With SevenNet-0 (machine-learned potential), we obtain for MgZnSe2 (Pmn21) a VRH shear modulus G of 13.74 GPa, a Hill-averaged Young's modulus of 37.43 GPa, a highest Gamma-point phonon wavenumber of the calculated cell of 284.4 cm-1, an alloy formation enthalpy from the P42/mnm parent compounds MgSe and ZnSe of 8.898 meV per atom, a Hill-averaged Poisson ratio of 0.362 and a longitudinal acoustic velocity (polycrystalline average) of 4.040 km s⁻¹.

Calculations on Ta5NbRh2 (P-4m2) with PET-OMAD-S (machine-learned potential) yield a VRH shear modulus G of 96.61 GPa, a Hill-averaged Young's modulus of 250.5 GPa, an elastic stiffness constant C11 of 386.4 GPa, an elastic stiffness constant C12 of 109.9 GPa, an elastic stiffness constant C13 of 116.2 GPa and an elastic stiffness constant C33 of 386.9 GPa.

Calculations on intermetallic Au5In (P-6m2) with PET-MAD-S 1.6 (machine-learned potential) yield a VRH shear modulus G of 15.35 GPa, a Hill-averaged Young's modulus of 43.92 GPa, an elastic stiffness constant C11 of 109.8 GPa, an elastic stiffness constant C12 of 93.45 GPa, an elastic stiffness constant C13 of 107.0 GPa and an elastic stiffness constant C33 of 147.7 GPa.

Calculations on ScCuOTe (R-3m) with SevenNet-0 (machine-learned potential) yield a VRH shear modulus G of 24.99 GPa, a Hill-averaged Young's modulus of 68.08 GPa, an elastic stiffness constant C11 of 99.48 GPa, an elastic stiffness constant C12 of 65.86 GPa, an elastic stiffness constant C13 of 70.20 GPa and an elastic stiffness constant C33 of 143.6 GPa.

With GGA-PBEsol, we obtain for PbZn5S4Te2 (Cm) a VRH shear modulus G of 13.24 GPa, a Hill-averaged Young's modulus of 36.44 GPa, a Hill-averaged Poisson ratio of 0.377, a longitudinal acoustic velocity (polycrystalline average) of 3.541 km s⁻¹ and a polycrystalline transverse sound velocity of 1.576 km s⁻¹.

Calculations on the scandium titanium bismuth phosphide ScTi3Bi2P2 (P-6m2) (P3m1 order with 28% unlike pairs) with PET-OMAD-S (machine-learned potential) yield a VRH shear modulus G of 47.92 GPa, a Hill-averaged Young's modulus of 123.6 GPa, a highest Gamma-point phonon wavenumber of the calculated cell of 406.9 cm-1, a Hill-averaged Poisson ratio of 0.289, a longitudinal acoustic velocity (polycrystalline average) of 4.707 km s⁻¹ and a polycrystalline transverse sound velocity of 2.562 km s⁻¹.

Calculations on intermetallic Fe4IrAl5 (P4/mmm) with PET-OMat-S (machine-learned potential) yield a VRH shear modulus G of 94.64 GPa, a Hill-averaged Young's modulus of 241.1 GPa, an elastic stiffness constant C11 of 262.2 GPa, an elastic stiffness constant C12 of 127.8 GPa, an elastic stiffness constant C13 of 142.4 GPa and an elastic stiffness constant C33 of 247.9 GPa.

Calculations on Hg3ZnS3Te (Pm) with MACE-MPA-0 (machine-learned potential) yield a VRH shear modulus G of 14.27 GPa, a Hill-averaged Young's modulus of 38.58 GPa, a Hill-averaged Poisson ratio of 0.352, a longitudinal acoustic velocity (polycrystalline average) of 3.052 km s⁻¹, a polycrystalline transverse sound velocity of 1.459 km s⁻¹ and a Debye temperature (elastic) of 161.7 K.